Computed values

formula & space group & theory & remark & result \\
\hline
hexagonal cesium vanadium trichloride & P6$_3$/mmc, #194 & PBE0 & not the ground state & unit cell volume (Z = 2) 293.4 Å³ \\
hexagonal PtCu$_3$ & P6$_3$/mmc, #194 & MEAM (force field) & - & cell volume V 101.5 Å³; number of formula units Z 2 \\